| Crystal | Symmetry | System | Method | Remark | Result |
|---|---|---|---|---|---|
| TbCd2 | P6/mmm | - | r2SCAN | - | net moment of the non-4f electrons 0.19 μB per formula unit; non-4f contribution to the magnetisation 0.031 T; percent spin polarization at the Fermi level excluding 4f moments 16 |
| wurtzite zinc telluride | P6₃mc, #186 | - | HSE06 | doubtful: it includes the strain energy of another functional's geometry | E − E_ZB 4.78 meV atom⁻¹ |
| orthorhombic Y₂SeS₂ | Pnma, #62 | - | G0W0@r2SCAN (with r2SCAN's spin-orbit coupling added) | - | smallest direct bandgap in single-shot GW (G₀W₀) with spin–orbit effects 1.74 eV; calculated G₀W₀+SOC gap difference E_g(direct) − E_g(fundamental) 0.00 eV |
| triclinic CaLaMnSnO₆ | P1, #1 | - | r2SCAN+U | - | effective mass of electrons at an angle of 17° to the crystallographic b axis 1.7 mₑ; electron mass 17° off the [1−1−1] direction 1.9 mₑ; effective mass m_n* for electrons 25° away from the a axis 2.1 mₑ |
| rhombohedral Ba₃Sc₄O₉ | R-3m, #166 | Sc_Ba, Wyckoff 6c, x = 0, y = 0, z = 0.42 | r2SCAN with HSE06 band edges | - | (1+/0) level relative to the valence band maximum 4.00 eV; (1+/0) level's depth below the conduction band minimum 0.96 eV; (0/1−) level relative to the valence band maximum 4.58 eV; (0/1−) level's depth below the conduction band minimum 0.37 eV |
| a-O₀.₅₇₁₄In₀.₁₄₂₉Ga₀.₁₄₂₉Zn₀.₁₄₂₉ | - | Ni_In | HSE06 | this method failed its lab check; a learned potential made the glass | std. dev. of the 0/-1 charge transition level (above VBM, over sites) 0.30 eV |
| orthorhombic Ca₃Au₅Zn₆ | Pmmn, #59 | - | r2SCAN | - | Ca 3d partial density of states at the Fermi level per eV per Ca atom 0.44; Au 5d partial density of states at the Fermi level per eV per Au atom 0.054; Zn 3d partial density of states at the Fermi level per eV per Zn atom 0.005 |
| antifluorite lithium oxide | - | - | HSEsol | - | calculated direct gap E_g^dir 7.29 eV |
| rhombohedral RhRuF₆ | R-3, #148 | - | r2SCAN | - | energy above the hull (EAH) 0.0 meV atom⁻¹; atomisation energy per atom 3.97 eV/atom; density ρ 5.50 g/cm3 |
| monoclinic C₆H₁₄N₈O₄S₂ | C2/c, #15 | - | r2SCAN+rVV10 | - | electron effective mass m_e* at 3° from c 3.4 mₑ; electron effective mass along b 7.0 mₑ; effective mass of conduction electrons along a direction inclined 3° to the reciprocal lattice vector a* 18 mₑ |
| Rb3Nb2Br9 | P63/mmc | - | r2SCAN+rVV10 | - | net magnetization 0.00 μ_B/atom |
| BiMn2O5 | Pbam | - | BLYP | - | elastic modulus C33 239 GPa; elastic modulus C44 68.0 GPa; elastic modulus C66 62.6 GPa |
| Sc4AsSb3 | Cmmm | - | HSE06 | - | lowest Γ-point phonon frequency excluding acoustic modes (imaginary reported as negative) 76.11 1/cm |
| hexagonal SrInAsO | P6₃mc, #186 | n-type conduction | HSE06 + SOC | - | Seebeck coefficient α for a doping density of 1e+18/cm³ at room temperature -259 uV/K; Seebeck coefficient α for a doping density of 1e+19/cm³ at room temperature -97 uV/K; Seebeck coefficient α for a doping density of 1e+20/cm³ at room temperature -29 uV/K |
| rhombohedral BiSbSe₃ | R3m, #160 | - | r2SCAN+rVV10 | - | shear modulus G 21 GPa; Young's modulus E 52 GPa |
| monoclinic Ba₃Sr₂Ca₄ | C2/m, #12 | - | r2SCAN | - | formation energy per atom 0.01 eV/atom |
| monoclinic bismuth magnesium titanate | P2₁/c, #14 | - | HSE06 | - | calculated energy gap 3.39 eV |
| orthorhombic ZnGaAsO | Pca2₁, #29 | - | BLYP | - | electron effective mass m* 0.06 mₑ |
| C11H14N3O5P | P-1 | - | r2SCAN+rVV10 | - | electron effective mass m* 29.00 mₑ |
| tetragonal LaMgIrSi₂ | I-4m2, #119 | - | r2SCAN | - | nearest-neighbour spacing d(Si–Si) 2.47 Å; shortest Ir–Si bond length 2.54 Å; shortest Mg–Si bond length 2.54 Å; shortest La–Si bond length 3.19 Å |
| monoclinic IrS₄ | P2₁/c, #14 | T = 300 K | r2SCAN+rVV10 | - | phonon frequency below which 50% of the heat is carried 43 1/cm; phonon frequency below which 90% of the heat is carried 98 1/cm |
| Y2Si2O7 | P21/m | - | r2SCAN | - | electron effective mass m* 0.51 mₑ |
| triclinic C₁₂H₁₂Cl₄N₁₀Zn | P-1, #2 | - | r2SCAN+rVV10 | - | shortest N–H bond length 1.03 Å; shortest C–H bond length 1.08 Å; nearest-neighbour spacing d(N–N) 1.31 Å; shortest C–N bond length 1.33 Å; shortest H–Cl bond length 2.06 Å; shortest Zn–Cl bond length 2.23 Å |
| C14H14Cl2N4Zn | P21 | - | r2SCAN+rVV10 | - | elastic stiffness C46 5.4 GPa |
| monoclinic NiCr₂S₄ (001) | C2/m, #12 | 15.4 Å thick layer | MACE-MPA-0 (machine-learned potential) | - | surface energy γ 1.11 J/m2 |
| hexagonal Mo₂Ni₃P | P6₃/mmc, #194 | - | r2SCAN | - | spontaneous magnetization 0.20 T; spin polarisation at the Fermi level -35 % |
| monoclinic Y₃PdGe₃ | C2/m, #12 | - | r2SCAN | - | Ge 4p PDOS per atom integrated over occupied states 3.0; occupied Ge 4p band centre relative to E_F -2.73 eV |
| Cmc21 Bi2GeO5(110) on I-42d MgSiAs2(110) | - | - | r2SCAN+rVV10 | - | work of separation 1.53 J/m2; shortest interatomic distance across the interface 1.69 Å; potential step due to the interface dipole -1.95 eV |
| film of Pd₂Si on ZnTe(110) | - | - | r2SCAN | - | interfacial energy 0.82 J/m2 |
| orthorhombic BaSrAuZn | Amm2, #38 | - | r2SCAN | - | density of states at the Fermi level with spin-orbit coupling 0.65 per eV per atom |
| orthorhombic Pr₂SiO₄Te | - | - | r2SCAN | - | electron effective mass m* 0.95 mₑ |
| hexagonal Mn₅Ge₃ | P6₃/mcm, #193 | - | r2SCAN+rVV10 | - | B_0 116 GPa |